Calculated properties

formula, space group, theory, result
CaLaIrGa, Amm2, r²SCAN, n(Ga 4s) per atom summed over filled states 1.4; occupied Ga 4s band center relative to the Fermi level -6.42 eV; n(Ga 4p) per atom summed over filled states 2.5; occupied Ga 4p band center relative to the Fermi level -2.19 eV
CaNiZnSi2, I-4m2, PET-OMat-S (machine-learned potential), elastic stiffness constant C44 67.35 GPa; VRH Poisson's ratio 0.247; aggregate compressional wave velocity VP 6.071 km s⁻¹; shear sound speed (polycrystalline) 3.520 km s⁻¹; Debye temperature from elastic constants 457.6 K
MgFeF6, R-3, BLYP, spin polarization near the Fermi level -13.67 %; largest local spin magnetic moment μ_spin 2.568 Bohr magnetons
Mg2Zn4S5Te, Cm, GGA-PBEsol, volume per atom 21.7 A^3/atom